Compound & Symmetry & Case & Method & Remark & Electron effective mass [m0] \\
\hline
Rb2HfF6 & P-3m1, No. 164 & - & r2SCAN meta-GGA & - & 0.90 \\
CsAlTe2 & C2/c, No. 15 & - & r2SCAN meta-GGA & - & 0.70 \\
Ga4Te2SeS & R3m & - & DFT-LDA & - & 0.10 \\
C18H4F4N4S4 & P-1, No. 2 & at p = 4.5 GPa & HSE06+D3 & - & 1.45 \\
Ag2TiSeTe2 & Cmc21, No. 36 & - & HSE06 hybrid DFT & - & 0.79 \\
Ba3Sc2ZrS5O4 & P1 & - & DFT (PBEsol) & - & 2.19 \\
Sb2S3 & C2/m, No. 12 & - & r2SCAN+rVV10 & - & 0.32 \\
Pb3SnS3Se & R3m & - & r2SCAN meta-GGA & doubtful & 0.14 \\